Calculated properties

According to vdW-DF-cx, Si2Se3 (space group R-3m) (cell parameters taken from Ge2Se3) has a density of states within about 0.2 eV of the Fermi energy of 0.291 states/eV per atom.
According to PBEsol, Hg4S3Se (space group I4/mmm) (on the lattice of Cd4S3Se) has a density of states within about 0.2 eV of the Fermi energy of 0.444 states/eV per atom.
At the HSE06 level, Ag2Au (space group Cmcm) (cell parameters taken from Ag2In) shows a density of states within about 0.2 eV of the Fermi energy of 0.243 states/eV per atom.
At the HISS level, NiCu2Al (11-20) (space group R3m) (slab thickness = 7.9 Å) shows a density of states within about 0.2 eV of the Fermi energy of 0.288 states/eV per atom.
At the BEEF-vdW level, Au7Li (space group I4/mmm) shows a density of states within about 0.2 eV of the Fermi energy of 0.282 states/eV per atom.